Computed values

* Sr₃In₂Si₄ (C2/m): DFT-r2SCAN principal EFG component V_zz at the In site 10.4 ×10²¹ V/m², electric field gradient asymmetry η at the indium nucleus 0.68, magnitude of C_Q(In) 195 MHz, frequency of the uppermost In NQR line 31.2 MHz
* CoP₄O₁₁ (P2₁/c): r2SCAN+U principal EFG component V_zz at the Co site 9.36 ×10²¹ V/m², electric field gradient asymmetry η at the cobalt nucleus 0.28, magnitude of C_Q(Co) 95.1 MHz, frequency of the uppermost Co NQR line 20.2 MHz
* KNiUS4 (P21/m): DFT-r2SCAN principal EFG component V_zz at the K site 1.11 ×10²¹ V/m², electric field gradient asymmetry η at the potassium nucleus 0.36, magnitude of C_Q(K) 1.61 MHz, frequency of the uppermost K NQR line 0.825 MHz, principal EFG component V_zz at the Ni site 6.30 ×10²¹ V/m², electric field gradient asymmetry η at the nickel nucleus 0.41
* SmNiGa (Pnma): DFT-r2SCAN principal EFG component V_zz at the Ni site 4.48 ×10²¹ V/m², electric field gradient asymmetry η at the nickel nucleus 0.33, magnitude of C_Q(Ni) 17.6 MHz, frequency of the uppermost Ni NQR line 8.94 MHz, principal EFG component V_zz at the Ga site 3.72 ×10²¹ V/m², electric field gradient asymmetry η at the gallium nucleus 0.11
* K₃Sr₂TaO₆ (C2/m): DFT-r2SCAN principal EFG component V_zz at the Sr site 9.68 ×10²¹ V/m², electric field gradient asymmetry η at the strontium nucleus 0.05, magnitude of C_Q(Sr) 71.4 MHz, frequency of the uppermost Sr NQR line 11.9 MHz, principal EFG component V_zz at the Ta site 4.46 ×10²¹ V/m², electric field gradient asymmetry η at the tantalum nucleus 0.28
* 4H-SnSe2 (P63mc): r2SCAN+rVV10 principal EFG component V_zz at the Sn site 0.017 ×10²¹ V/m², electric field gradient asymmetry η at the tin nucleus 0.00
* Li₂Mn₃SnO₈ (Cmc2₁): r2SCAN+U principal EFG component V_zz at the Sn site 7.96 ×10²¹ V/m², electric field gradient asymmetry η at the tin nucleus 0.33
* EuRuGe (P4/nmm): DFT-r2SCAN principal EFG component V_zz at the Eu site -4.97 ×10²¹ V/m², electric field gradient asymmetry η at the europium nucleus 0.00, magnitude of C_Q(Eu) 108 MHz, frequency of the uppermost Eu NQR line 32.5 MHz, principal EFG component V_zz at the Ru site 7.18 ×10²¹ V/m², electric field gradient asymmetry η at the ruthenium nucleus 0.00
* Sc₃PtGaAl₂Ge₂ (Amm2): DFT-r2SCAN principal EFG component V_zz at the Ga site -5.25 ×10²¹ V/m², electric field gradient asymmetry η at the gallium nucleus 0.31, magnitude of C_Q(Ga) 21.7 MHz, frequency of the uppermost Ga NQR line 11.0 MHz, principal EFG component V_zz at the Al site -1.95 ×10²¹ V/m², electric field gradient asymmetry η at the aluminum nucleus 0.53
* FeCu₄ZnAl₂ (P4/mmm): DFT-r2SCAN principal EFG component V_zz at the Zn site 0.97 ×10²¹ V/m², electric field gradient asymmetry η at the zinc nucleus 0.00, magnitude of C_Q(Zn) 2.86 MHz, frequency of the uppermost Zn NQR line 0.859 MHz
* SrBiSe₂F (P4/nmm): r2SCAN+rVV10 principal EFG component V_zz at the Sr site 3.80 ×10²¹ V/m², electric field gradient asymmetry η at the strontium nucleus 0.00, magnitude of C_Q(Sr) 28.0 MHz, frequency of the uppermost Sr NQR line 4.67 MHz, principal EFG component V_zz at the Bi site -47.0 ×10²¹ V/m², electric field gradient asymmetry η at the bismuth nucleus 0.00
* C₇H₁₂CuN₅S₃ (P2₁/m): r2SCAN+rVV10 principal EFG component V_zz at the Cu site 11.0 ×10²¹ V/m², electric field gradient asymmetry η at the copper nucleus 0.22, magnitude of C_Q(Cu) 58.4 MHz, frequency of the uppermost Cu NQR line 29.4 MHz
* C₁₂H₂₂IPSi (P2₁): r2SCAN+rVV10 principal EFG component V_zz at the Si site 1.95 ×10²¹ V/m², electric field gradient asymmetry η at the silicon nucleus 0.39, principal EFG component V_zz at the P site 0.73 ×10²¹ V/m², electric field gradient asymmetry η at the phosphorus nucleus 0.85, principal EFG component V_zz at the I site -2.64 ×10²¹ V/m², electric field gradient asymmetry η at the iodine nucleus 0.29
* Ca₂Os₂Ge₂C (C2/m): DFT-r2SCAN principal EFG component V_zz at the Ca site -0.69 ×10²¹ V/m², electric field gradient asymmetry η at the calcium nucleus 0.59, magnitude of C_Q(Ca) 0.681 MHz, frequency of the uppermost Ca NQR line 0.141 MHz, principal EFG component V_zz at the Ge site 10.1 ×10²¹ V/m², electric field gradient asymmetry η at the germanium nucleus 0.61
* Hf₂ZrPd₂Cu₂As₄ (Pm): DFT-r2SCAN principal EFG component V_zz at the Zr site -1.88 ×10²¹ V/m², electric field gradient asymmetry η at the zirconium nucleus 0.30, magnitude of C_Q(Zr) 8.02 MHz, frequency of the uppermost Zr NQR line 2.37 MHz
* CaRu4Ge6 (I-42m): DFT-r2SCAN principal EFG component V_zz at the Ca site 3.37 ×10²¹ V/m², electric field gradient asymmetry η at the calcium nucleus 0.00, magnitude of C_Q(Ca) 3.33 MHz, frequency of the uppermost Ca NQR line 0.713 MHz, principal EFG component V_zz at the Ru site 6.75 ×10²¹ V/m², electric field gradient asymmetry η at the ruthenium nucleus 0.07
* FeRh₆Zn₅ (Immm): DFT-r2SCAN principal EFG component V_zz at the Fe site 0.47 ×10²¹ V/m², electric field gradient asymmetry η at the iron nucleus 0.86
* BaBi₂Te₄ (Cmcm): r2SCAN+rVV10 principal EFG component V_zz at the Ba site 6.96 ×10²¹ V/m², electric field gradient asymmetry η at the barium nucleus 0.20, magnitude of C_Q(Ba) 39.7 MHz, frequency of the uppermost Ba NQR line 20.0 MHz, principal EFG component V_zz at the Bi site -13.4 ×10²¹ V/m², electric field gradient asymmetry η at the bismuth nucleus 0.04
* TiIrAu (C2/m): DFT-r2SCAN principal EFG component V_zz at the Ti site -1.59 ×10²¹ V/m², electric field gradient asymmetry η at the titanium nucleus 0.40, magnitude of C_Q(Ti) 9.52 MHz, frequency of the uppermost Ti NQR line 2.01 MHz
* Sc₆NiRh₂ (Fmmm): DFT-r2SCAN principal EFG component V_zz at the Ni site 0.74 ×10²¹ V/m², electric field gradient asymmetry η at the nickel nucleus 0.36, magnitude of C_Q(Ni) 2.90 MHz, frequency of the uppermost Ni NQR line 1.48 MHz, principal EFG component V_zz at the Rh site -1.41 ×10²¹ V/m², electric field gradient asymmetry η at the rhodium nucleus 0.51
* Sr₂GaAsN (P2₁/m): DFT-r2SCAN principal EFG component V_zz at the Ga site -9.30 ×10²¹ V/m², electric field gradient asymmetry η at the gallium nucleus 0.24, magnitude of C_Q(Ga) 38.5 MHz, frequency of the uppermost Ga NQR line 19.4 MHz, principal EFG component V_zz at the As site -9.15 ×10²¹ V/m², electric field gradient asymmetry η at the arsenic nucleus 0.48
* Ti₅GaGe₃ (P6₃/mcm): DFT-r2SCAN principal EFG component V_zz at the Ge site -5.67 ×10²¹ V/m², electric field gradient asymmetry η at the germanium nucleus 0.88, magnitude of C_Q(Ge) 26.9 MHz, frequency of the uppermost Ge NQR line 4.18 MHz, principal EFG component V_zz at the Ga site 2.37 ×10²¹ V/m², electric field gradient asymmetry η at the gallium nucleus 0.00
* CaAl2Si2-type BaCd₂As₂ (P-3m1): r2SCAN+rVV10 principal EFG component V_zz at the Ba site -1.51 ×10²¹ V/m², electric field gradient asymmetry η at the barium nucleus 0.00, magnitude of C_Q(Ba) 8.64 MHz, frequency of the uppermost Ba NQR line 4.32 MHz, principal EFG component V_zz at the Cd site 1.61 ×10²¹ V/m², electric field gradient asymmetry η at the cadmium nucleus 0.00
* Ca₂EuCu₂O₄Cl₂ (I4/mmm): r2SCAN+U principal EFG component V_zz at the Ca site 0.31 ×10²¹ V/m², electric field gradient asymmetry η at the calcium nucleus 0.08, magnitude of C_Q(Ca) 0.304 MHz, frequency of the uppermost Ca NQR line 0.065 MHz, principal EFG component V_zz at the Cu site 1.60 ×10²¹ V/m², electric field gradient asymmetry η at the copper nucleus 0.13
* Hf2Ti3As2 (C2/m): DFT-r2SCAN principal EFG component V_zz at the Hf site -14.5 ×10²¹ V/m², electric field gradient asymmetry η at the hafnium nucleus 0.09, magnitude of C_Q(Hf) 1184 MHz, frequency of the uppermost Hf NQR line 254 MHz, principal EFG component V_zz at the As site 5.39 ×10²¹ V/m², electric field gradient asymmetry η at the arsenic nucleus 0.72
* Sc₄Ir₂Zn (R-3m): DFT-r2SCAN principal EFG component V_zz at the Zn site -0.35 ×10²¹ V/m², electric field gradient asymmetry η at the zinc nucleus 0.00, magnitude of C_Q(Zn) 1.03 MHz, frequency of the uppermost Zn NQR line 0.308 MHz
* Ba₅PdAg₂O (Cmc2₁): DFT-r2SCAN principal EFG component V_zz at the O site -1.05 ×10²¹ V/m², electric field gradient asymmetry η at the oxygen nucleus 0.02, magnitude of C_Q(O) 0.649 MHz, frequency of the uppermost O NQR line 0.195 MHz
* Mg₂CoGa (P6₃/mmc): DFT-r2SCAN principal EFG component V_zz at the Mg site -0.50 ×10²¹ V/m², electric field gradient asymmetry η at the magnesium nucleus 0.19, magnitude of C_Q(Mg) 2.39 MHz, frequency of the uppermost Mg NQR line 0.711 MHz, principal EFG component V_zz at the Co site -3.90 ×10²¹ V/m², electric field gradient asymmetry η at the cobalt nucleus 0.54
* Y₆TaO₁₂ (R-3): DFT-r2SCAN principal EFG component V_zz at the Y site -8.19 ×10²¹ V/m², electric field gradient asymmetry η at the yttrium nucleus 0.67, principal EFG component V_zz at the Ta site 25.7 ×10²¹ V/m², electric field gradient asymmetry η at the tantalum nucleus 0.32, magnitude of C_Q(Ta) 1974 MHz, frequency of the uppermost Ta NQR line 419 MHz
* CuGa6Sb7Te8Cl24 (P-1): r2SCAN+rVV10 principal EFG component V_zz at the Cu site -7.81 ×10²¹ V/m², electric field gradient asymmetry η at the copper nucleus 0.43, magnitude of C_Q(Cu) 41.5 MHz, frequency of the uppermost Cu NQR line 21.4 MHz
* BeAlSiO₄(OH) (P2₁/c): DFT-r2SCAN principal EFG component V_zz at the Si site -0.76 ×10²¹ V/m², electric field gradient asymmetry η at the silicon nucleus 0.80
* K₂Fe(SeO₄)₂·2H₂O (P-1): r2SCAN+U principal EFG component V_zz at the Se site -2.75 ×10²¹ V/m², electric field gradient asymmetry η at the selenium nucleus 0.90